Simulation summary

Nb3MoAs6 (Cm), at 3 GPa by DFT-HSE06 => density of states N(E) averaged over approximately E_F ± 0.2 eV 0.263 states/eV per atom
pyrite-type CuTe2 by DFT-r2SCAN => imaginary part of the interband dielectric function at 0.5 eV 68, imaginary part of the interband dielectric function at 0.75 eV 32, imaginary part of the interband dielectric function at 1 eV 14, imaginary part of the interband dielectric function at 1.25 eV 13, imaginary part of the interband dielectric function at 1.5 eV 15, imaginary part of the interband dielectric function at 2 eV 19
HgCdOSe (Pca2_1), mobile electrons by r2SCAN+SOC (remark: The undoped crystal's own electrons and holes change the coefficient by 10 μV/K or more up to 10¹⁸ per cm³ at 300 K, up to 10¹⁹ at 600 K and up to 10¹⁹ at 900 K, and the second set's often at heavier doping and lower temperature too. Those values hang on the overlap, and on giving electrons and holes the same relaxation time. r2SCAN can close a real gap. HSE06 gives these bands a gap of 0.16 eV) => S at carrier concentration 1e+18 cm⁻³ and T = 300 K -39 μV/K, S at carrier concentration 1e+19 cm⁻³ and T = 300 K -44 μV/K, S at carrier concentration 1e+20 cm⁻³ and T = 300 K -20 μV/K
RuSb4 (C2/c) by r2SCAN+rVV10 => imaginary part of the interband dielectric function at 3 eV 24, imaginary part of the interband dielectric function at 5 eV 11
KMg3Pd(AsO4)3 (C2/c) by DFT-HSE06 => computed lowest direct bandgap 3.25 eV, computed SOC-corrected band gap 3.20 eV
YbCuAl (P-62m) by DFT-r2SCAN => density of states at the Fermi level 0.98 per eV per atom
ilmenite-type LiNbO3 (R-3) by DFT-r2SCAN => rms vibrational amplitude of lithium along a single axis at T = 298 K 0.150 angstrom, rms vibrational amplitude of niobium along a single axis at T = 298 K 0.074 angstrom, rms vibrational amplitude of oxygen along a single axis at T = 298 K 0.087 angstrom
Hf2CoB2 (Cmmm) by r2SCAN+SOC => magnetization due to electron spin 0.23 T
NaZnP (P-6m2) by DFT-PBEsol => volume 20.4 Å^3/atom
α-AgSbS2 (C2/c), S_i by r2SCAN with HSE06 band edges => trap level E_t − E_v (+2/0) 0.42 eV, trap depth E_c − E_t (+2/0) 1.70 eV, trap level E_t − E_v (0/-2) 1.53 eV, trap depth E_c − E_t (0/-2) 0.59 eV
Zn2BrCl3 (Pmm2) by r2SCAN+rVV10 shifted to the HSE06 gap => zero-frequency electronic refractive index 1.81, high-frequency dielectric constant ε_∞ 3.26, index of refraction at 589 nm 1.84, long-wavelength Δn 0.028, birefringence at a wavelength of 589 nm 0.032, V_d 38
alpha-Zn3(PO4)2, mobile electrons by HSE06+SOC => S at carrier concentration 1e+18 cm⁻³ and T = 900 K -536 μV/K, S at carrier concentration 1e+19 cm⁻³ and T = 900 K -339 μV/K, S at carrier concentration 1e+20 cm⁻³ and T = 900 K -157 μV/K